First-principles data

r2SCAN with spin–orbit coupling run on Hg3 S1 Se2 (Cc, No. 9), holes (remark: The undoped crystal's own electrons and holes change the coefficient by 10 μV/K or more up to 10¹⁹ per cm³ at 300 K, up to 10²⁰ at 600 K and up to 10²⁰ at 900 K, and the second set's often at heavier doping and lower temperature too. Those values, of which some even have their sign reversed, hang on the gap, and on giving electrons and holes the same relaxation time. r2SCAN can close a real gap. HSE06 gives these bands no gap) finished: Seebeck coefficient (1e+18 cm⁻³ doping, 900 K) = -32 μV/K, Seebeck coefficient (1e+19 cm⁻³ doping, 900 K) = -7 μV/K, Seebeck coefficient (1e+20 cm⁻³ doping, 900 K) = 171 μV/K, Seebeck coefficient (1e+21 cm⁻³ doping, 900 K) = 123 μV/K
r2SCAN shifted to the HSE06 gap run on Al1 H6 K2 Na1 (Fm-3m, No. 225) finished: long-wavelength index of refraction = 1.73, electronic part of the relative permittivity (εel) = 2.98, index of refraction at 589 nm = 1.76, νd = 27, direct absorption edge (α = 1 μm⁻¹) = 5.20 eV, calculated optical absorption onset relative to Eg = 1.71 eV
r2SCAN+rVV10 run on P21212 Pd7Se4(100) on Fm-3m Ag(111) finished: work of separation = 1.88 J/m^2, shortest interatomic distance across the interface = 2.57 angstrom
r2SCAN and HSE06 run on Cd2 O7 Ru2 (Fd-3m, No. 227) finished: electronic part of the relative permittivity (εel) = 9.86, ionic contribution to the dielectric constant = 28.1, refractive index (RI) = 3.14, Δn = 0.000, below-gap reflectance = 0.267, electronic part of the polarisability (αel) = 23.2 Å³ per formula unit
r2SCAN+rVV10 run on As2 K1 Li1 Zn2 (P-3m1, No. 164), (11-20)-oriented surface finished: surface energy γ = 0.60 J/m^2
DFT-HSE06 run on Ta8Ru (I4/mmm), (110) surface, 20.7 Å film (remark: doubtful: it includes the strain energy of another functional's geometry) finished: surface energy γ = 2.80 J/m^2
r2SCAN with spin–orbit coupling run on Cu1 Rb2 S4 V1 (Fddd, No. 70), holes (remark: The undoped crystal's own electrons and holes change the coefficient by 10 μV/K or more up to 10¹⁸ per cm³ at 900 K, and the second set's often at heavier doping and lower temperature too. Those values hang on the gap, and on giving electrons and holes the same relaxation time. r2SCAN usually makes a gap too narrow) finished: Seebeck coefficient (1e+18 cm⁻³ doping, 900 K) = 785 μV/K, Seebeck coefficient (1e+19 cm⁻³ doping, 900 K) = 604 μV/K, Seebeck coefficient (1e+20 cm⁻³ doping, 900 K) = 406 μV/K, Seebeck coefficient (1e+21 cm⁻³ doping, 900 K) = 208 μV/K
r2SCAN+U run on Co2 K2 Na4 O5 (P42/mnm, No. 136) finished: me* = 0.68 mₑ